1. MgHf6Zr (space group Amm2, #38): r2SCAN meta-GGA optical absorption per unit volume of a small spherical particle in water between 400 and 700 nm 13 μm²/μm³, optical absorption per unit volume of a small spherical particle in water between 700 and 1350 nm 4.9 μm²/μm³
2. V on AlGaAs2(001): r2SCAN meta-GGA areal energy density of the interface 0.44 J/m²
3. Ce3BiO4Cl4 (space group Pmm2, #25): r2SCAN+U effective electron mass in the a direction 2.0 m0, m_e* along b 2.2 m0, electron mass parallel to the c-axis 16 m0
4. C10H11N3OS (space group P-1): r2SCAN+SOC magnitude of the valence-band spin splitting 0.00 meV, VB spin-splitting coefficient α 0.00 eV Å, conduction-band spin splitting Δ_c 0.00 meV, SOC-induced spin-splitting parameter α (conduction band) 0.00 eV Å
5. Ti2CoGa (space group F-43m): SevenNet-l3i5 (machine-learned potential) lowest zone-center optical phonon frequency (negative if imaginary) 93.61 cm-1
6. zinc-blende GaAs (space group F-43m), O on As's site next to Sn on Ga's site: HSE06 hybrid DFT metastable (2+/+) double donor level above the valence band 0.27 eV, metastable (2+/+) double donor level below the conduction band 1.08 eV, metastable (+/0) donor level above the valence band 0.16 eV, metastable (+/0) donor level below the conduction band 1.19 eV
7. Si–Al–O–N glass (32.1 at.% Si, 8.5 at.% Al, 23.7 at.% O and 35.6 at.% N): r2SCAN+rVV10 (remark: a learned potential made the glass) harmonic lattice specific heat C_V at 500 K 0.969 J/g·K, harmonic lattice specific heat C_V at 600 K 1.04 J/g·K
8. tetragonal YNbO4, Nb-site W: r2SCAN with HSE06 band edges unpaired electron number in the q = +1 state 0.00, unpaired electron number in the q = 0 state 1
9. MnRuZn2 (space group I4/mmm): r2SCAN meta-GGA shear modulus of elasticity 60.6 GPa, Young modulus 160 GPa, Poisson's ratio (μ) 0.32, calculated density 8.71 g/cm^3, incompressibility K 148 GPa, universal anisotropy index (5G_V/G_R + K_V/K_R − 6) 3.0
10. K5V3F14 (space group Cccm, #66): HSE06 hybrid DFT magnitude of the largest V magnetic moment within atomic spheres 1.55 μ_B [measured: K5V3F14 (chiolite type, P4/mnc): ordered moment 0.8 μB (single crystal, for V, 4.2 K, V(1) site, approximate, antiparallel to V(2), neutron diffraction)]
11. full-Heusler ScNi2Sn: PBEsol+SOC electron–phonon mass-enhancement parameter λ 0.49, proportion of the total e-ph coupling strength λ carried by the three lowest-lying branches 56 %, superconducting T_c 0.82 K, anisotropic T_c 0.98 K, McMillan superconducting critical temperature 0.91 K, Allen–Dynes T_c 0.93 K
12. LiAuS (space group Cmcm, #63): DFT-LDA hole effective mass (harmonic mean over directions) 0.512 m0, Hill shear modulus 10.34 GPa, VRH Young's modulus 28.22 GPa, Hill-averaged Poisson ratio 0.365, longitudinal sound velocity v_l (polycrystalline) 2.599 km/s
13. Cd3PCl3 (space group P-3m1, #164), T = 300 K: r2SCAN+rVV10 lattice heat conductivity 0.87 W/(m K), κ_L (isotopically pure) 0.87 W/(m K), κ_ph with boundary scattering for 100 nm grains 0.70 W/(m K), lattice thermal diffusivity α_L 0.57 mm²/s, C_V/V 1.53 MJ/(m³ K), anharmonic linewidth/frequency (heat-capacity-weighted, %) 6.3
14. Rb3Sn2(SO4)2Cl3 (space group C2/m, #12): r2SCAN meta-GGA rms vibrational amplitude of rubidium along a single axis at T = 298 K 0.164 angstrom, rms vibrational amplitude of tin along a single axis at T = 298 K 0.151 angstrom, rms vibrational amplitude of sulfur along a single axis at T = 298 K 0.127 angstrom, rms vibrational amplitude of chlorine along a single axis at T = 298 K 0.193 angstrom, rms vibrational amplitude of oxygen along a single axis at T = 298 K 0.158 angstrom
15. Sc6Ir2Ga (space group Immm): r2SCAN meta-GGA mean atoms-in-molecules (AIM) basin volume for Sc 14.4 Å3, mean atoms-in-molecules (AIM) basin volume for Ir 32.2 Å3, mean atoms-in-molecules (AIM) basin volume for Ga 35.2 Å3
16. La3Y7 (space group C2/m, #12): r2SCAN meta-GGA (remark: metallic, and in good metals electrons carry most of the heat) bulk modulus divided by modulus of rigidity 1.59, longitudinal elastic wave velocity (v_l) 3.45 km/s, transverse elastic wave velocity v_t 2.02 km/s, average sound velocity 2.24 km/s, Debye temperature T_D 204 K, glass limit of κ_lat 0.39 W/(m K)
17. ScCu4In (space group F-43m): HSE06+SOC S (undoped, 300 K) 20 μV/K, S (undoped, 600 K) 29 μV/K, S (undoped, 900 K) 33 μV/K
18. Ca2(C2O4)Cl2·2H2O (space group C2/m), electrons: r2SCAN+SOC thermoelectric power at 600 K and a carrier density of 1e+18 cm⁻³ -752 μV/K, thermoelectric power at 600 K and a carrier density of 1e+19 cm⁻³ -553 μV/K, thermoelectric power at 600 K and a carrier density of 1e+20 cm⁻³ -355 μV/K, thermoelectric power at 600 K and a carrier density of 1e+21 cm⁻³ -156 μV/K
19. TlPbF3 (space group R3c, #161): r2SCAN meta-GGA energy above the ground-state hull 26 meV per atom, cohesive energy (E_coh) 3.77 eV/atom, calculated density 7.86 g/cm^3, DFT+SOC formation energy -2.153 eV/atom
20. InSeO3F (space group P-1, #2), keeping the ScSeO3F lattice: GGA-PBEsol avg. NN distance r_NN 1.834 angstrom, ⟨d_NN⟩ (In site, 7-fold coordination) 2.180 angstrom
21. Ti2Rh2BiSb (space group Pm): r2SCAN meta-GGA b-axis hole mass m_h,b 0.81 m0, hole mass 8° off the bc-plane normal 0.91 m0, hole effective mass m_h* at 8° from [001] 1.1 m0
22. Ti3BN (space group Cmcm, #63): r2SCAN meta-GGA (remark: the magnetic order is undecided) highest magnetic moment on any atom 0.11 μ_B, μ_0M_s 0.09 T, magnitude of the spin polarization at the Fermi level 4 %, ferromagnetic stabilization energy relative to the lowest competing magnetic order 1 meV per magnetic atom
23. CaNiP2O7 (space group P21/c, #14): r2SCAN+U DOS effective mass m_d* of the conduction band 18 m0, electron effective density of states (Nc) at room temperature 1.9e+21 cm⁻³, energy distance to the next-lowest conduction band with the same spin orientation 0.00 eV, hole effective mass m_p* 5.4 m0, density of states effective mass of holes 5.4 m0, effective DOS N_v (T = 300 K) 3.1e+20 cm⁻³
24. Ru2TiSi (space group Fm-3m, #225): AM05 average volume per atom 13 A^3/atom
25. BaAl4Sb2O12 (space group I4/m, #87): r2SCAN meta-GGA lattice vibrational free energy at 50 K 82 meV per atom, lattice vibrational free energy at 100 K 81 meV per atom, lattice vibrational free energy at 200 K 75 meV per atom, lattice vibrational free energy at 298 K 63 meV per atom, lattice vibrational free energy at 600 K -6 meV per atom, lattice vibrational free energy at 1000 K -151 meV per atom
26. non-crystalline ZrTi (atomic ratio Zr:Ti = 56:44): r2SCAN meta-GGA (remark: a learned potential made the glass) mass density (ρ) 5.788 g/cm^3, average CN 12.04, mean bond length ⟨d⟩ 3.066 angstrom, energy of formation ΔE_f 0.139 eV/atom
27. Co2B (space group I4/mcm, #140), Co vacancy diffusion, path: the easiest that leads in all three directions: r2SCAN on a learned potential's paths E_m (3D) 1.84 eV
28. MgZrZn (space group P4/nmm, #129), (001) plane strained biaxially by +3.6%: GGA-PBEsol (remark: without LO-TO splitting) highest phonon wavenumber at q = 0 (without LO–TO splitting) 252 cm-1
29. gamma-MnO(OH) (space group P21/c): r2SCAN+U average partial charge on manganese by Bader partitioning 1.84 e, average partial charge on oxygen by Bader partitioning -1.24 e, average partial charge on hydrogen by Bader partitioning 0.63 e
30. TiN (100) (Fm-3m)/PbTiO3 (210) (P4mm) interface: r2SCAN+rVV10 minimum distance across the interface d_min 2.00 angstrom, interface dipole potential -0.62 eV
31. KGeWO5 (space group C2/c, #15): r2SCAN+U electron effective mass 1.90 m0
32. Zr2Ni9In (space group P4/mmm): r2SCAN meta-GGA electronic DOS at the Fermi energy 0.47 per eV per atom